LiVAs [P4/nmm] by DFT-r2SCAN -> ρ 4.57 g/cm³, signed distance to the hull of all other phases (positive above) 19 meV per atom, E_coh 3.73 eV per atom, total DOS at the Fermi energy 0.03 per eV per atom
InAs3O9 [P21/c, monoclinic] by DFT-r2SCAN -> ρ 3.76 g/cm³, signed distance to the hull of all other phases (positive above) 26 meV per atom, E_coh 4.18 eV per atom
ScAl3N4 [Cm] by r2SCAN+rVV10 -> ρ 3.34 g/cm³, signed distance to the hull of all other phases (positive above) 164 meV per atom, E_coh 5.99 eV per atom
amorphous As29Se71 by r2SCAN+rVV10 (remark: a learned potential made the glass) -> mass density 4.345 g/cm³, tensile modulus 14.133 GPa, mean coordination number (MCN) 2.287, mean bond distance 2.410 Å, per-atom formation energy 0.002 eV per atom
amorphous Ta2O5-GeO2-PbO-TiO2 (24.6 mol% GeO2, 13.8 mol% PbO and 7.7 mol% TiO2, balance Ta2O5) by r2SCAN+rVV10 (remark: a learned potential made the glass) -> mass density 7.024 g/cm³, tensile modulus 86.614 GPa, average cation CN 5.505, mean bond distance 2.009 Å, per-atom formation energy -2.765 eV per atom
Zn3Ta2O8 [C2/c, monoclinic] by DFT-r2SCAN -> ρ 7.81 g/cm³, signed distance to the hull of all other phases (positive above) 10 meV per atom, E_coh 5.71 eV per atom
amorphous Ge8Sb9Te83 by r2SCAN+rVV10 (remark: a learned potential made the glass) -> mass density 5.67 g/cm³
elpasolite K2NaFeF6 by r2SCAN+U -> ρ 3.16 g/cm³